[DFT (r2SCAN)] Zr2WCo3AlGe2 (Pm) (remark: doubtful): volume of the unit cell = 133.2 Å³, number of atoms in the cell = 9
[DFT (r2SCAN)] NiZrTbSb4 (Pmm2, #25): volume of the unit cell (Z = 1) = 165.5 Å³
[DFT (r2SCAN)] CoPmLi2H8 (P-3m1, #164): cell volume (Z = 1) = 96.96 Å³
[DFT (PBEsol)] Ba2Ge6Te7Se (Cm, #8): cell volume V = 945.5 Å³, number of atoms in the cell = 32, volume per atom = 29.55 Å³